Simulation summary

| Formula | Symmetry | Theory | Result |
|---|---|---|---|
| Ag2Al2Se3S | C2 | r2SCAN | energy above hull 3 meV/atom; cohesive energy 3.71 eV/atom; density 4.72 g/cm³ |
| KCeAuSe3 | Cmcm | r2SCAN+rVV10 | energy above hull 3 meV/atom; cohesive energy 4.24 eV/atom; density 6.29 g/cm³; formation energy with spin-orbit coupling -1.382 eV/atom |
| PaCs5S5 | #5 | r2SCAN+rVV10 | energy above hull 5 meV/atom; cohesive energy 3.93 eV/atom; density 4.15 g/cm³; formation energy with spin-orbit coupling -1.563 eV/atom |
| double perovskite OsLa2LiO6 | - | r2SCAN | energy above hull 0.0 meV/atom; cohesive energy 6.18 eV/atom; density 7.63 g/cm³; formation energy with spin-orbit coupling -2.718 eV/atom |
| lithium vanadyl silicate | #129 | r2SCAN+U | energy above hull 0.0 meV/atom; density 3.21 g/cm³ |
| Co2CsCl6 | #12 | r2SCAN+U+rVV10 | energy above hull 87 meV/atom; density 3.30 g/cm³ |
| CuBi2F11 | #2 | r2SCAN+U | energy above hull 66 meV/atom; density 5.73 g/cm³; formation energy with spin-orbit coupling -1.910 eV/atom |
| NpAgSr2O6 | #12 | r2SCAN | energy above hull 48 meV/atom; cohesive energy 5.41 eV/atom; density 6.78 g/cm³; formation energy with spin-orbit coupling -2.649 eV/atom |